DFT results

According to DFT (r2SCAN), the (1 0 0) surface of lutetium nickelate (Imma) (top layer half a plane of O, then LuNiO) has an O surface-atom displacement along the outward normal, referenced to the slab center of -0.40 Å. According to DFT (r2SCAN), CuV2 (P21/m) has an average Bader volume of V of 12.2 Å^3 and an average Bader volume of Cu of 13.9 Å^3. According to DFT (r2SCAN), GaCaF5 (C2/c) has an elastic constant C11 of 192 GPa, an elastic constant C12 of 24.8 GPa, an elastic constant C13 of 62.8 GPa, an elastic constant C22 of 148 GPa, an elastic constant C23 of 55.9 GPa and an elastic constant C33 of 124 GPa. According to r²SCAN + spin-orbit coupling, PtN2H8O2Cl2 (P21/m) has a valence-band spin splitting of 0.00 meV, a valence-band spin-splitting constant of 0.00 eV Å, a spin splitting of the conduction band of 0.00 meV and a spin-splitting parameter α of the conduction band of 0.00 eV Å. At the r²SCAN+U level, TiScO3 (R-3) shows a modulus of rigidity of 58 GPa and a Young's modulus E of 158 GPa. At the DFT (r2SCAN) level, BiCoAs (P21/c) shows an unsigned quadrupole coupling constant (QCC) of Bi of 271 MHz, a position of the highest-frequency peak in the bismuth NQR spectrum of 43.7 MHz, a V_zz(As) of -14.0 ×10²¹ V/m², an As quadrupolar asymmetry parameter η_Q of 0.13, an unsigned quadrupole coupling constant (QCC) of As of 105 MHz and a position of the highest-frequency peak in the arsenic NQR spectrum of 52.6 MHz. At the DFT (r2SCAN) level, VNi (P4/mmm) (+0.5% uniaxial strain along [001]) shows a lattice constant a of 2.498 Å, a unit-cell edge length c of 3.728 Å, a density ρ of 7.825 g/cm³, a nearest-neighbor distance averaged over all atoms of 2.498 Å, a minimum first-shell distance around Ni of 2.498 Å and a maximum first-shell Ni–neighbour separation r_max of 2.568 Å. According to DFT (r2SCAN), Sc2GeSe4 (P-1) has a direction-averaged hole mass m_h (harmonic mean) of 0.446 mₑ and an energy relative to the ordered C2/m structure of 7.082 meV/atom. At the DFT (r2SCAN) level, CuTlCs2F6 (Fm-3m) shows a Cu–F nearest-neighbor distance of 1.92 Å, a Tl–F nearest-neighbor distance of 2.59 Å and a Cs–F nearest-neighbor distance of 3.21 Å. According to r²SCAN with HSE06 band edges, Cr on Zn's site in Zn3Mo2O9 (P21/m) (site 2a at 0 0 0, in the growth that favours it most) (remark: further charges may be stable) has a defect formation energy ΔH_D,q (q = +2, E_F = E_V) of -2.75 eV, a defect formation energy ΔH_D,q (q = +1, E_F = E_V) of -2.14 eV and a defect formation energy ΔH_D,q (q = 0, E_F = E_V) of 1.31 eV. At the DFT (r2SCAN) level, GaSc5Sb2 (I4/mcm) shows a worst-axis ρ_0λ of 52.8 ×10⁻¹⁶ Ω m² and a transport spin polarization P_t of 3 %. According to DFT (r2SCAN), Al3MgSc5 (P63/mcm) has a bulk modulus B of 71 GPa.